DFT results

Task: estimate the PBEsol+DMFT result for the (10-10) surface of ZrNiAuAl [P-3m1] (3.7 Å film).
Answer: electronic heat capacity coefficient γ 7.440 mJ/(mol K²)

Task: estimate the PBEsol+DMFT result for CoPt3 [Pm-3m] (+1% biaxial strain in the (110) plane).
Answer: electronic heat capacity coefficient γ 79.16 mJ/(mol K²)

Q: What does PBEsol+DMFT give for NiW<sub>3</sub> [Pm-3n]?
A: The electronic heat capacity coefficient γ is 10.912 mJ/(mol K²).

Task: estimate the PBEsol+DMFT result for Rh<sub>2</sub>SrBaO<sub>6</sub> [P3m1].
Answer: electronic heat capacity coefficient γ 19.39 mJ/(mol K²)

Task: estimate the PBEsol+DMFT result for Fe<sub>3</sub>Si<sub>2</sub> [R-3m] (-1.5% biaxial strain parallel to (0001)).
Answer: electronic heat capacity coefficient γ 53.35 mJ/(mol K²)

Task: estimate the PBEsol+DMFT result for AgPdHf<sub>2</sub> [P4/mmm].
Answer: electronic heat capacity coefficient γ 10.176 mJ/(mol K²)

Task: estimate the PBEsol+DMFT result for ZrCo<sub>2</sub>Si<sub>2</sub> [I4/mmm] (ε_[100] = -3%, uniaxial).
Answer: electronic heat capacity coefficient γ 6.470 mJ/(mol K²)

Q: What does PBEsol+DMFT give for a (100) slab of CoMoP [Pnma] (d<sub>slab</sub> = 5.7 Å)?
A: The electronic heat capacity coefficient γ is 7.923 mJ/(mol K²).

In experiments on unstrained Ti2Rh (phase not stated), the Sommerfeld coefficient is 4.74 mJ/(mol K²) (low-temperature specific heat).
Q: What does PBEsol+DMFT give for Ti2Rh [I4/mmm] (-3.6% biaxial strain in the (001) plane)?
A: The electronic heat capacity coefficient γ is 3.570 mJ/(mol K²).

Q: What does PBEsol+DMFT give for Cd<sub>6</sub>Fe [Cmcm]?
A: The electronic heat capacity coefficient γ is 52.395 mJ/(mol K²).

Q: What does PBEsol+DMFT give for Ga<sub>2</sub>AlMo<sub>3</sub>Sb<sub>3</sub> [Fmm2]?
A: The electronic heat capacity coefficient γ is 3.024 mJ/(mol K²).

Task: estimate the PBEsol+DMFT result for tetragonal SrRh2SiGe [I4mm].
Answer: electronic heat capacity coefficient γ 3.525 mJ/(mol K²)

Q: What does PBEsol+DMFT give for Ni<sub>2</sub>Co<sub>3</sub>Rh [Amm2]?
A: The electronic heat capacity coefficient γ is 120.72 mJ/(mol K²).

Task: estimate the PBEsol+DMFT result for NbHfC [Fmmm].
Answer: electronic heat capacity coefficient γ 3.447 mJ/(mol K²)

In the lab, PdSc (Pm-3m) shows a Sommerfeld coefficient of 3.68 mJ/(mol K²) (CsCl type).
Q: What does PBEsol+DMFT give for CsCl-type PdSc?
A: The electronic heat capacity coefficient γ is 2.970 mJ/(mol K²).

Task: estimate the PBEsol+DMFT result for Ni<sub>2</sub>Co<sub>2</sub>Ir [P4/n].
Answer: electronic heat capacity coefficient γ 39.945 mJ/(mol K²)

Q: What does PBEsol+DMFT give for In<sub>3</sub>Ni<sub>2</sub> [P-3m1]?
A: The electronic heat capacity coefficient γ is 4.635 mJ/(mol K²).

Task: estimate the PBEsol+DMFT result for V2NbSe4Te2 [P-6m2].
Answer: electronic heat capacity coefficient γ 41.265 mJ/(mol K²)

Q: What does PBEsol+DMFT give for Cu<sub>3</sub>ZnS<sub>4</sub> [P-43m]?
A: The electronic heat capacity coefficient γ is 14.712 mJ/(mol K²).

Q: What does PBEsol+DMFT give for a (100) slab of CoRhCaP<sub>2</sub> [I-4m2] (d<sub>slab</sub> = 5.8 Å)?
A: The electronic heat capacity coefficient γ is 4.945 mJ/(mol K²).

Task: estimate the PBEsol+DMFT result for a sheet of Nb<sub>2</sub>NiS<sub>6</sub> [C2/m] (1-layer).
Answer: electronic heat capacity coefficient γ 4.734 mJ/(mol K²)

Task: estimate the PBEsol+DMFT result for a (100) slab of Ga<sub>2</sub>TiHf<sub>2</sub> [P4/mbm] (d<sub>slab</sub> = 6.9 Å).
Answer: electronic heat capacity coefficient γ 27.445 mJ/(mol K²)

Task: estimate the PBEsol+DMFT result for a (010) film of PtIr<sub>2</sub> (about 12 Å thick, with cobalt in place of the outermost iridium).
Answer: electronic heat capacity coefficient γ 25.320 mJ/(mol K²)

Q: What does PBEsol+DMFT give for D022 Al<sub>3</sub>V (+0.5% biaxial strain parallel to (110))?
A: The electronic heat capacity coefficient γ is 3.108 mJ/(mol K²).